Simulation summary

Pnma YScO3(110) on R3m Sb2TeSe2(0001) by r2SCAN+rVV10 -> work of separation 0.353 J m⁻², shortest nearest-neighbour distance across the interface 3.11 Å
Pt2B in P63/mmc, Cd_Pt, 1 out of 16 by r²SCAN -> average DOS within approximately ±0.4 eV of the Fermi level 0.398 states/eV per atom
calcium disilicide in P63mc by r²SCAN -> Si–Si nearest-neighbor distance 2.41 Å, d_NN(Ca–Si) 3.00 Å
chalcopyrite BeGeN2, at 600 kelvin by r²SCAN -> phonon thermal conductivity (κ_ph) 31 W/(m K), lattice thermal conductivity κ_pure of isotopically pure material 33 W/(m K), phonon thermal conductivity for a grain size of 100 nm 17 W/(m K), phonon thermal diffusivity D_ph 7.9 mm²/s, C_V 3.86 MJ/(m³ K), heat-capacity-weighted anharmonic linewidth (% of frequency) 0.69
Ba2(BO3)Br in P-3m1, at 300 K by r²SCAN -> third-order force as a percentage of the second-order force for classical thermal displacements 15, 4ph percentage of the scattering rate of heat-carrying modes 10, wave-like tunneling share of κ_L in percent 8
NaTlIBr in R3m by r2SCAN shifted to the HSE06 gap + SOC -> static refractive index n(0) 2.11, high-frequency dielectric constant 4.45, index of refraction n for 589 nm light 2.23, long-wavelength birefringence 0.119, birefringence at 589 nm 0.148, V-number 12
AcPd3Be2 in P6/mmm by r²SCAN -> magnetic moment 0.0 μB per atom
PdTe(0001)/Mg3Nb6O11(10-10) stack by r2SCAN+rVV10 -> shortest nearest-neighbour distance across the interface 2.18 Å
RbBiCo2Cl8 in R-3 by HSE -> calculated E_g (direct) 4.09 eV, calculated band-gap energy (incl. SOC) 3.48 eV
TiWRu2Si4 in P2/m by PET-OMat-S (machine-learned potential) -> average volume per atom 14 Å³ per atom
CsRb4Br5 in I4/mmm, (110) surface, 6.9 Å film by HSE -> surface electron affinity (EA) 1.2 eV
Cd4ZnBe3S8 in C2 by r2SCAN+rVV10 -> formation energy from the elements -0.9 eV/atom
barium trimolybdate in P21/c by r²SCAN -> electron effective mass along [010] 0.72 m_e, m_e* (26° from c*) 4.8 m_e, electron effective mass at 26° from the a axis 19 m_e
W5NiIr4 in P4/mmm by r²SCAN -> imaginary dielectric function ε_2 (interband only) at 3 eV 23, imaginary dielectric function ε_2 (interband only) at 5 eV 15
Sr6CdSn(BO3)6 in R-3, n-type carriers by HSE06 + SOC -> maximum PF/τ at 300 K 3.1 ×10¹⁰ W/(m K² s), maximum PF/τ at 600 K 8.3 ×10¹⁰ W/(m K² s), maximum PF/τ at 900 K 15 ×10¹⁰ W/(m K² s)
Te2SeO7 in Pmn21, O_i, in equilibrium with the host's decomposition products by r2SCAN+rVV10 with HSE06 band edges (remark: further charges may be stable) -> defect formation energy at mid-gap 0.94 eV
B3 aluminum arsenide by r²SCAN -> constant-volume temperature coefficient of the bandgap at 300 K -0.38 meV/K, explicit (electron-phonon) part of the zero-point shift of E_g -81 meV, vibrational correction to the static bandgap at 300 K without lattice expansion -156 meV
C20H18N2O8 in P-1 by r2SCAN + SOC -> bandgap (r2SCAN, SOC included) 2.36 eV
LaCuOSe(101)/BaCu2Se2(001) heterojunction by r2SCAN+rVV10 with HSE06 band edges -> ΔE_v (LaCuOSe relative to BaCu2Se2) 0.0116 eV, ΔE_c (LaCuOSe relative to BaCu2Se2) 0.946 eV
CuBe2GaTe4 in I-42m by r2SCAN+rVV10 -> shear modulus of elasticity 34.3 GPa, modulus of elasticity in tension 86.4 GPa, Poisson's ratio (μ) 0.26, density ρ 5.58 g/cm³, bulk modulus 59.6 GPa, universal anisotropy factor A_U 0.48
potassium astatide in Fm-3m by r2SCAN+rVV10 -> shear modulus of elasticity 6.3 GPa, modulus of elasticity in tension 16.3 GPa, Poisson's ratio (μ) 0.29, density ρ 4.47 g/cm³, bulk modulus 12.7 GPa, universal anisotropy factor A_U 3.3
KAcCoO4 in P21/m by r2SCAN+U shifted to the HSE06 gap -> static refractive index n(0) 1.82, high-frequency dielectric constant 3.31, index of refraction n for 589 nm light 1.89, long-wavelength birefringence 0.103, birefringence at 589 nm 0.129, V-number 13
KBC4O8 in Cmcm by r2SCAN shifted to the HSE06 gap -> static refractive index n(0) 1.54, high-frequency dielectric constant 2.37, index of refraction n for 589 nm light 1.55, long-wavelength birefringence 0.249, birefringence at 589 nm 0.264, V-number 52
RhCu5 in P2/m by MACE-MPA-0 (machine-learned potential) -> G_VRH 53.43 GPa, Young's modulus E in the Hill approximation 143.0 GPa, VRH Poisson's ratio 0.339, v_L (polycrystal) 4.850 km/s, S-wave velocity of the polycrystalline material 2.396 km/s, Debye temperature derived from elastic moduli 345.0 K
LiInGaCl5 in C2/c by r2SCAN+rVV10 -> calculated E_g (direct) 3.62 eV
Hf4ZrRh in P4/mmm by GGA-PBEsol -> lowest optical-branch frequency at the BZ center (negative for an imaginary mode) 52.80 cm^-1, e-ph resistivity at 300 K (I ∥ ab) 39.69 μΩ-cm, phonon-limited electrical resistivity ρ_c at 300 K 81.23 μΩ-cm, electron-phonon mass enhancement parameter λ 0.740, electron mean free path λ (300 K) 2.635 nm
Tl2PbZrS4 in C2/c by r2SCAN+rVV10 -> vibrational free energy at 50 K 24 meV per atom, vibrational free energy at 100 K 17 meV per atom, vibrational free energy at 200 K -10 meV per atom, vibrational free energy at 298 K -48 meV per atom, vibrational free energy at 600 K -209 meV per atom, vibrational free energy at 1000 K -481 meV per atom
BeZn3Te4 in I-42m, +2% biaxial strain in (001), no Poisson relaxation by DSH -> calculated minimum direct band gap 2.845 eV
Sr2TaNb4O9 in P4/mmm by r2SCAN+rVV10, from the optical spectrum -> intraband plasma frequency 3.05 eV
ZnAl2O4 spinel in Fd-3m, Al vacancy by HSE -> triple acceptor level (−2/−3) above E_v 2.20 eV, triple acceptor level (−2/−3) below E_c 3.79 eV
Ca5Ga6O14 in Cmc21 by DD-r2SCANH with spin-orbit coupling -> calculated band gap 6.5 eV
In5As2Sb3 in Imm2, (001) biaxial strain, ε = -4.5% by r²SCAN -> lattice parameter along the a axis 4.311 Å, b-axis length 21.57 Å, c lattice constant 6.656 Å, density ρ 5.844 g/cm³, mean nearest-neighbour (NN) spacing 2.687 Å, shortest center-to-vertex distance in the In coordination polyhedron 2.623 Å